First-principles data

| formula | space group | theory | cell volume V (10 atoms) [Å³] | volume per atom [Å³] |
|---|---|---|---|---|
| YPt2GeSi | P4/nmm, #129 | DFT (r2SCAN) | 177.8 | 17.78 |